NbTaC (space group R3m) by DFT (PBEsol) -> unit cell volume (hexagonal axes, 9 atoms) 124.2 Å³
AgSnF6 (space group P-1) by r2SCAN meta-GGA -> unit-cell volume 116.2 Å³, number of atoms in the cell 8